DFT results

Compound  Symmetry  Theory  Result
cubic Cs2AgInCl6  -  revPBE  unit-cell volume 1290 Å³; number of formula units Z 4
cubic Ca3Ga2Ge3O12  Ia-3d  r²SCAN  unit-cell volume (160 atoms) 1840 Å³
orthorhombic Li2Ga2GeS6  Fdd2  r²SCAN  unit-cell volume 1920 Å³; number of formula units Z 8
hexagonal PtNi  P-6m2  r²SCAN  unit-cell volume (2 atoms) 26.69 Å³
tetragonal Sc2PdAu3  P4mm  GGA-PBEsol  unit-cell volume (Z = 1) 104.9 Å³
triclinic AgAu3Hg4Se3S  P1  GGA-PBEsol  unit-cell volume (Z = 1) 301.3 Å³
MoSiGe  P3212  DFT-LDA  unit-cell volume 123.9 Å³; number of atoms in the cell 9
monoclinic ordered Mg3Pd4Sb0.5As0.5  P2/m  PET-OMAD-S (machine-learned potential)  unit-cell volume 252.5 Å³; number of atoms in the cell 16